Computed values

BaMg2IrIn (P4/mmm); DFT (r2SCAN); plasma frequency 3.01 eV; rms Fermi velocity 4.60 ×10⁵ m/s; resistivity times mean free path 28.6 ×10⁻¹⁶ Ω m²; lowest plasma frequency 3.00 eV; highest plasma frequency 3.03 eV; resistivity times mean free path along best axis 26.7 ×10⁻¹⁶ Ω m²
MgAl₃Ge₃ (R3̄, #148); DFT (r2SCAN); plasma frequency 3.69 eV; rms Fermi velocity 6.53 ×10⁵ m/s; resistivity times mean free path 24.9 ×10⁻¹⁶ Ω m²; lowest plasma frequency 3.53 eV; highest plasma frequency 3.77 eV; resistivity times mean free path along best axis 23.3 ×10⁻¹⁶ Ω m²
Mn₂Pd₃Au₄ (C2/m, #12); DFT (r2SCAN); plasma frequency 4.39 eV; rms Fermi velocity 6.36 ×10⁵ m/s; resistivity times mean free path 17.1 ×10⁻¹⁶ Ω m²; lowest plasma frequency 3.65 eV; highest plasma frequency 5.12 eV; resistivity times mean free path along best axis 13.1 ×10⁻¹⁶ Ω m²
Fe₂PdPt₄Cu (P4mm, #99); DFT (r2SCAN); plasma frequency 6.23 eV; rms Fermi velocity 5.49 ×10⁵ m/s; resistivity times mean free path 7.88 ×10⁻¹⁶ Ω m²; lowest plasma frequency 4.36 eV; highest plasma frequency 6.97 eV; resistivity times mean free path along best axis 6.05 ×10⁻¹⁶ Ω m²
EuPdTeO₆ (P312, #149); DFT (r2SCAN); plasma frequency 0.61 eV; rms Fermi velocity 0.73 ×10⁵ m/s; resistivity times mean free path 104 ×10⁻¹⁶ Ω m²; lowest plasma frequency 0.56 eV; highest plasma frequency 0.70 eV; resistivity times mean free path along best axis 77.1 ×10⁻¹⁶ Ω m²
La₆CoRuSn₂ (I4/mmm, #139); DFT (r2SCAN); plasma frequency 3.82 eV; rms Fermi velocity 5.35 ×10⁵ m/s; resistivity times mean free path 19.0 ×10⁻¹⁶ Ω m²; lowest plasma frequency 3.72 eV; highest plasma frequency 3.87 eV; resistivity times mean free path along best axis 18.8 ×10⁻¹⁶ Ω m²
Sr₂Zn₃Sn (Fmmm, #69); DFT (r2SCAN); plasma frequency 2.90 eV; rms Fermi velocity 4.10 ×10⁵ m/s; resistivity times mean free path 26.3 ×10⁻¹⁶ Ω m²; lowest plasma frequency 2.13 eV; highest plasma frequency 3.28 eV; resistivity times mean free path along best axis 20.5 ×10⁻¹⁶ Ω m²
TaPd₆Ag (P4/mmm, #123); DFT (r2SCAN); plasma frequency 4.57 eV; rms Fermi velocity 4.62 ×10⁵ m/s; resistivity times mean free path 12.7 ×10⁻¹⁶ Ω m²; lowest plasma frequency 3.53 eV; highest plasma frequency 5.01 eV; resistivity times mean free path along best axis 11.3 ×10⁻¹⁶ Ω m²
cubic perovskite PbVO₃; r2SCAN+U; plasma frequency 3.19 eV; rms Fermi velocity 3.93 ×10⁵ m/s; resistivity times mean free path 19.2 ×10⁻¹⁶ Ω m²; spin polarisation of current 100 %
TiFePtAl (F4̄3m, #216); DFT (r2SCAN); plasma frequency 3.17 eV; rms Fermi velocity 4.19 ×10⁵ m/s; resistivity times mean free path 21.2 ×10⁻¹⁶ Ω m²
Y₇GeS₅ (Cmcm, #63); DFT (r2SCAN); plasma frequency 2.42 eV; rms Fermi velocity 3.21 ×10⁵ m/s; resistivity times mean free path 29.4 ×10⁻¹⁶ Ω m²; lowest plasma frequency 1.94 eV; highest plasma frequency 2.70 eV; resistivity times mean free path along best axis 25.7 ×10⁻¹⁶ Ω m²
La₂Pt₄GeP₃ (P4̄m2, #115); DFT (r2SCAN); plasma frequency 3.94 eV; rms Fermi velocity 5.48 ×10⁵ m/s; resistivity times mean free path 18.4 ×10⁻¹⁶ Ω m²; lowest plasma frequency 2.86 eV; highest plasma frequency 4.38 eV; resistivity times mean free path along best axis 15.0 ×10⁻¹⁶ Ω m²
La₃Pd₄ (Cmcm, #63); DFT (r2SCAN); plasma frequency 2.79 eV; rms Fermi velocity 3.32 ×10⁵ m/s; resistivity times mean free path 22.7 ×10⁻¹⁶ Ω m²; lowest plasma frequency 2.46 eV; highest plasma frequency 3.00 eV; resistivity times mean free path along best axis 20.0 ×10⁻¹⁶ Ω m²
Ti₃Co₂Zn (P4/mmm, #123); DFT (r2SCAN); plasma frequency 2.34 eV; rms Fermi velocity 2.58 ×10⁵ m/s; resistivity times mean free path 25.2 ×10⁻¹⁶ Ω m²; lowest plasma frequency 0.85 eV; highest plasma frequency 2.81 eV; resistivity times mean free path along best axis 17.7 ×10⁻¹⁶ Ω m²
Hf3In (I4/mmm); DFT (r2SCAN); plasma frequency 3.66 eV; rms Fermi velocity 3.90 ×10⁵ m/s; resistivity times mean free path 15.7 ×10⁻¹⁶ Ω m²; lowest plasma frequency 2.34 eV; highest plasma frequency 4.17 eV; resistivity times mean free path along best axis 12.5 ×10⁻¹⁶ Ω m²
Au₂Ga₁₃ (P1̄, #2); DFT (r2SCAN); plasma frequency 5.92 eV; rms Fermi velocity 8.46 ×10⁵ m/s; resistivity times mean free path 12.7 ×10⁻¹⁶ Ω m²; lowest plasma frequency 4.94 eV; highest plasma frequency 6.65 eV; resistivity times mean free path along best axis 10.5 ×10⁻¹⁶ Ω m²